Rh$_5$SiGe$_2$ [Pmc2$_1$, #26]; GGA-PBEsol; unit-cell volume (Z = 2) 218.0 Å³
ordered AlAs$_{0.8}$Sb$_{0.2}$ [Imm2, #44]; GGA-PBEsol; unit-cell volume 481.8 Å³; number of atoms in the cell 20
NaTlBaO$_3$ [C2/c, #15]; r2SCAN meta-GGA; unit-cell volume (24 atoms) 390.7 Å³
TeI$_4$ (tellurium tetraiodide) [I4$_1$/amd, #141]; r²SCAN+D4; unit-cell volume 3470 Å³; number of formula units Z 16
HfZr$_2$TiO$_8$ [Cmmm, #65]; SevenNet-l3i5 (machine-learned potential); unit-cell volume 300.1 Å³; number of formula units Z 2; volume per atom 12.51 Å³
CsCl-type MnZn; DFT-LDA; unit-cell volume 24.38 Å³; number of atoms in the cell 2; volume per atom 12.19 Å³
Ti$_3$Ge$_2$Si$_4$ [C222, #21]; SevenNet-l3i5 (machine-learned potential); unit-cell volume 265.6 Å³; number of atoms in the cell 18
R-manganese dioxide; r²SCAN+U+rVV10; unit-cell volume (Z = 4) 117.8 Å³
Sr$_2$WTiO$_6$ [C2/m, #12]; PET-OMat-S (machine-learned potential); unit-cell volume (20 atoms) 257.7 Å³; volume per atom 12.89 Å³
CaLa$_2$Zn [P4/mmm, #123]; GGA-PBEsol; unit-cell volume (4 atoms) 125.6 Å³
Mg3CdCu6Si2 [P3m1]; GGA-PBEsol; unit-cell volume 166.9 Å³; number of formula units Z 1; volume per atom 13.91 Å³
D019 Co$_3$Mo; EAM (force field); unit-cell volume (Z = 2) 97.70 Å³
Ti$_2$IrGa$_3$ [R$\bar{3}$m, #166]; PET-OMat-S (machine-learned potential); unit-cell volume (hexagonal axes) 280.1 Å³; number of formula units Z 3
SrNi$_2$P$_4$ [I4/mmm, #139]; r2SCAN meta-GGA; unit-cell volume 236.5 Å³; number of formula units Z 2
Ti$_2$TcFe [Fm$\bar{3}$m, #225]; r2SCAN meta-GGA; unit-cell volume (16 atoms) 223.0 Å³
Ca$_5$PdAu$_4$ [P4/mmm, #123]; PET-OMAD-S (machine-learned potential); unit-cell volume 223.7 Å³; number of atoms in the cell 10; volume per atom 22.37 Å³